CsCl-type YbTl | DFT (r2SCAN) | interband ε2 (3 eV) 9.6 | interband ε2 (5 eV) 3.4
VRhB3 (Cmcm) | DFT (r2SCAN) | interband ε2 (3 eV) 17 | interband ε2 (5 eV) 9.3
Sc6Zn23Si (Fm-3m) | DFT (r2SCAN) | interband ε2 (0.5 eV) 100 | interband ε2 (0.75 eV) 77 | interband ε2 (1 eV) 51 | interband ε2 (1.25 eV) 33 | interband ε2 (1.5 eV) 23 | interband ε2 (2 eV) 22
TiFeCo2 (P4/mmm) | DFT (r2SCAN) | interband ε2 (3 eV) 27 | interband ε2 (5 eV) 6.6